Computed values

formula	space group	theory	remark	result
Sc4S	Cmce	SevenNet-0 (machine-learned potential)	-	Hill shear modulus 25.80 GPa; E_VRH 69.19 GPa; VRH Poisson's ratio 0.341; longitudinal acoustic velocity (polycrystalline average) 5.880 km/s; shear sound speed (polycrystalline) 2.887 km/s; Debye temperature (elastic) 340.7 K
ScMnAc₂O₆	P4/mmm, #123	r²SCAN+U	-	magnitude of the Sc quadrupole coupling constant 15.1 MHz; highest-frequency Sc NQR line 3.23 MHz; principal component of the electric field gradient at the actinium site 0.07 ×10²¹ V/m²; actinium electric field gradient (EFG) asymmetry parameter 0.00
CuPt₃Sr₂Si₄	P4̄m2, #115	r2SCAN	-	unscreened Drude plasma energy 4.74 eV; smallest eigenvalue of the unscreened plasma frequency tensor 3.08 eV; lowest plasmon energy ħω_pl 16.17 eV; −ε′/ε″ (633 nm) 0.79; absorptance averaged over the solar spectrum in the opaque limit 35 %; VLT (10 nm film) 39 %
a-IGTO (Sn:In:Ga = 69:19:12)	-	r2SCAN	a learned potential made the glass	ε(0) 14.859